Formula & Symmetry & System & Functional & Result \\
\hline
PdSrO3 & Cmcm & - & r2SCAN & energy separation ΔE to the next valence band 0.40 eV \\
pyrochlore Ru2Lu2O7(110) slab & - & half a plane of O termination above half a plane of LuRu, half a plane of O and LuRuO3, from the bulk band edges & r2SCAN & surface ionization potential 4.6 eV \\
CdRb2AsH & P2_1/m & - & r²SCAN+rVV10 & hydrogen electric field gradient (V_zz) 0.45 ×10²¹ V/m²; H-site field-gradient asymmetry parameter 0.07; magnitude of e²qQ/h at the H site 0.031 MHz; highest pure quadrupole resonance frequency of hydrogen 0.024 MHz \\
AlB2-type ytterbium diboride & - & - & r2SCAN & absorptive part of the interband relative permittivity at 0.5 eV 49; absorptive part of the interband relative permittivity at 0.75 eV 35; absorptive part of the interband relative permittivity at 1 eV 27; absorptive part of the interband relative permittivity at 1.25 eV 19; absorptive part of the interband relative permittivity at 1.5 eV 15; absorptive part of the interband relative permittivity at 2 eV 8.0 \\